DFT (PBEsol) gives brannerite-type CuV2O6 (C2/m) (remark: doubtful: the cells may differ in a second way, such as a distortion that only some of them made, so their differences needn't come from the stated change) a unit cell volume of 194.3 Å³ and a number of atoms in the cell of 18.

r²SCAN+rVV10 predicts that HgIn2Te3Se (P3m1) has a unit cell volume (Z = 1) of 231.7 Å³.

DFT (PBEsol) predicts that Ta3VN3 (Fmm2) has a unit cell volume (28 atoms) of 311.6 Å³ and a volume per atom of 11.13 Å³.

DFT (PBEsol) gives Pt2Co5Ni (Immm) a unit cell volume of 188.7 Å³ and a number of formula units Z of 2.